First-principles data

V5Ge3 (space group P63/mcm) by r²SCAN → cell volume 229.3 Å³, number of formula units Z 2
zinc-blende InN by RPBE → unit-cell volume 130.9 Å³, number of formula units Z 4, volume per atom 16.36 Å³
HfSeTe (space group P3m1) by PBE+D3(BJ) → cell volume V (Z = 1) 79.41 Å³, volume per atom 26.47 Å³
Rb₂SiF₆ (space group Fm3̄m) by r²SCAN → cell volume V (36 atoms) 592.6 Å³
Li3PS4 (space group I-42m) by GGA-PBEsol → volume of the conventional unit cell (16 atoms) 306.4 Å³
Zr₁₆PtPb₁₆O₄₇ (space group P1) by HSE → cell volume V (80 atoms) 1190 Å³
GaEuF₅ (space group P2₁) by r²SCAN+rVV10 → cell volume (Z = 2) 171.4 Å³
Na3LaCl6 (space group R-3) by HSE → unit cell volume (hexagonal axes, Z = 3) 868.1 Å³, volume per atom 28.94 Å³
L12 Pt₃Ti (space group Pm3̄m) by optB88-vdW → cell volume V (4 atoms) 61.86 Å³
Ir₃Os₃Th₂Si₄ (space group P6/mmm) by r²SCAN → unit cell volume 199.4 Å³, number of atoms in the cell 12, volume per atom 16.62 Å³
MgBiSbF12 (space group P1) by r²SCAN+rVV10 → unit-cell volume 194.4 Å³, number of atoms in the cell 15
AlNi₃Si (space group Pnma) by GGA-PBE → conventional cell volume (20 atoms) 246.6 Å³